rhombohedral MgHf3Zr4N8 [R-3m, no. 166] / r²SCAN / mean Bader charge (Mg) 1.73 e / mean Bader charge (Hf) 2.16 e / mean Bader charge (Zr) 1.96 e / mean Bader charge (N) -2.01 e
rhombohedral EuHf(SO4)3 [R3c, no. 161] / r²SCAN / mean Bader charge (Eu) 1.76 e / mean Bader charge (Hf) 2.84 e / mean Bader charge (S) 4.13 e / mean Bader charge (O) -1.41 e
tetragonal BaIrAl6 [P4/mmm, no. 123] / r²SCAN / mean Bader charge (Ba) 1.07 e / mean Bader charge (Ir) -4.40 e / mean Bader charge (Al) 0.56 e
hexagonal Sc4InN2S [P-6m2, no. 187] / r²SCAN / mean Bader charge (Sc) 1.66 e / mean Bader charge (In) -1.18 e / mean Bader charge (N) -2.02 e / mean Bader charge (S) -1.42 e